First-principles data

- GaBNP [C2/m], nanosheet, 1 layer: HISS+SOC surface ionization energy 6.2 eV
- VWAs₄ [Cm]: r2SCAN + SOC spin magnetisation 0.08 T
- Zr4InGeN2 [P-6m2]: DFT (r2SCAN) electrons per atom (filled shells, Ge 4s) 1.4, band centre from the Fermi level (filled shells, Ge 4s) -8.93 eV, electrons per atom (filled shells, Ge 4p) 2.8, band centre from the Fermi level (filled shells, Ge 4p) -3.07 eV, electrons per atom (filled shells, N 2p) 4.0, band centre from the Fermi level (filled shells, N 2p) -5.52 eV
- Cu₂Ag₆Zn₃Si₂ [P4/mmm]: DFT (r2SCAN) bulk modulus 109 GPa
- La2CoAu [Amm2]: DFT (r2SCAN) reflectance (450 nm) 52 %, reflectance (550 nm) 55 %, reflectance (633 nm) 61 %, reflectance (650 nm) 61 %
- Mg₄Rh [I4/m]: DFT (r2SCAN) colour CIELAB (L*) 81, colour CIELAB (a*) 0.00, colour CIELAB (b*) -8, colour CIELAB (C*) 8
- SrGeF₆ [Fm3̄m]: DFT-PBEsol lowest optical phonon at the zone centre (negative if imaginary) -30.29 cm⁻¹, mean electronic relative permittivity 1.866, long-wavelength refractive index (mean over directions) 1.366, birefringence (extraordinary less ordinary index) 0.000
- I-42d AgAlS2(110) on I4/mcm BaTe2(101): r2SCAN+rVV10 with HSE06 band edges valence offset (film less substrate) -1.31 eV, conduction offset (film less substrate) 0.80 eV
- ZnGa₄Bi [C2/m]: DFT (r2SCAN) nearest neighbours (Ga–Ga) 2.50 Å, nearest neighbours (Zn–Ga) 2.55 Å, nearest neighbours (Ga–Bi) 2.76 Å
- YUSi₂O₈ [I4̄m2]: r2SCAN+U distance to the next valence band of its spin 0.71 eV
- SrMg₂Al₂ [I4/mmm]: DFT (r2SCAN) wavelength (dip in reflectance) 490 nm, reflectance (dip in reflectance) 45 %
- Tm₃Au₃Sb₄ [I4̄3d], at 300 K: DFT (r2SCAN) median free path (heat carriers) 41 nm, median speed (heat carriers) 1.7 km/s, median lifetime (heat carriers) 22 ps
- ScNbRuIn [P4mm]: SCAN volume 18 Å³ per atom
- Ba₃Zn₁₀In [Immm]: DFT (r2SCAN) unscreened plasma energy of free electrons 3.52 eV, least unscreened plasma energy over polarisations 3.03 eV, lowest plasmon 10.44 eV, plasmonic quality −ε1/ε2 at 633 nm 0.53, sunlight absorbed by an opaque piece 30 %, daylight through a 10 nm film 22 %
- Li₃CuAt₄ [I4̄2m]: r2SCAN+rVV10 electron effective mass 0.23 electron masses
- BaThBr₆ [Pmma]: r2SCAN+rVV10 calculated layer band gap 3.03 eV, calculated layer least direct gap 3.06 eV, calculated layer band gap with spin-orbit coupling 2.89 eV
- BaMo3(BO3)4 [C2]: r2SCAN+U energy above hull 66 meV/atom, density 4.77 g/cm³
- cubic SiC₂N₄(100) deposited on tetragonal AlGaAs₂(100) [zincblende (110)], lattice match 3: r2SCAN+rVV10 work of separation 0.890 J/m², shortest distance across 1.82 Å, interface dipole 1.31 eV
- non-crystalline Se₀.₅₄Ga₀.₂₃S₀.₁₃Ge₀.₁: r2SCAN+rVV10 (remark: a learned potential made the glass) density 4.23 g/cm³
- (001)-oriented CaNdNiTaO₆ surface [P2₁]: HSE06, as a correction to r2SCAN+U (remark: from the mean of two faces 1.2 eV apart; about 1.3 eV more on a face of like energy; 4f levels left out) surface electron affinity by HSE06 0.87 eV, surface ionisation energy by HSE06 6.10 eV
- Ag₂HgGeS₄ [I4̄2m], Ge-site Sb: r2SCAN with HSE06 band edges transition level above valence band (+1/0) 1.15 eV, transition level below conduction band (+1/0) 0.08 eV
- W₂Co₆Al₃Cu [I4mm]: DFT-PBEsol calculated band gap 0.0 eV
- AuAsF₆ [Ia3̄]: DFT (r2SCAN) nearest neighbours (As–F) 1.75 Å, nearest neighbours (Au–F) 2.51 Å
- TiCuAgF₈ [P3m1], at 16 GPa: DFT (r2SCAN) (remark: doubtful) magnetic moment 0.1 μB per atom